DFT results

| formula | space group | functional | result |
|---|---|---|---|
| rhombohedral intermetallic BaIrInSn | R3m | r2SCAN meta-GGA | magnitude of e²qQ/h at the In site 185 MHz; highest zero-field quadrupole resonance frequency of the In nuclei 30.8 MHz; V$_{zz}$(Sn) 16.9 ×10²¹ V/m²; Sn quadrupolar asymmetry parameter η$_{Q}$ 0.00 |
| orthorhombic cobalt indium protactinium sulfide (CoInPaS$_{3}$) | Cmcm | r2SCAN meta-GGA | magnitude of e²qQ/h at the In site 30.7 MHz; highest zero-field quadrupole resonance frequency of the In nuclei 5.05 MHz |
| triclinic rubidium sodium tantalum sulfide (Rb$_{2}$NaTaS$_{4}$) | P$\bar{1}$ | r²SCAN+rVV10 | magnitude of e²qQ/h at the Ta site 482 MHz; highest zero-field quadrupole resonance frequency of the Ta nuclei 98.9 MHz |
| tetragonal barium nickel rhodium germanide (BaNiRhGe$_{2}$) | I$\bar{4}$m2 | r2SCAN meta-GGA | magnitude of e²qQ/h at the Ni site 0.517 MHz; highest zero-field quadrupole resonance frequency of the Ni nuclei 0.259 MHz; V$_{zz}$(Rh) -0.79 ×10²¹ V/m²; Rh quadrupolar asymmetry parameter η$_{Q}$ 0.00; V$_{zz}$(Ge) -2.54 ×10²¹ V/m²; Ge quadrupolar asymmetry parameter η$_{Q}$ 0.21 |